Task: estimate the MACE-MPA-0 (machine-learned potential) result for CoAg$_{3}$TiAl$_{3}$ [P2, monoclinic] (remark: doubtful: the cell and its end members may not have kept one structure).
Answer: alloy formation enthalpy from the C222 parent compounds CoAg$_{3}$Al$_{4}$ and CoAg$_{3}$Ti$_{4}$ -23.68 meV/atom